First-principles data

## WMnCoO6 (P-31c), temperature: 600 K
r²SCAN+U results
lattice thermal conductivity within one 100 nm grain (a): 3.0 W/(m K)
lattice thermal conductivity within one 100 nm grain (b): 3.0 W/(m K)
lattice thermal conductivity within one 100 nm grain (c): 2.0 W/(m K)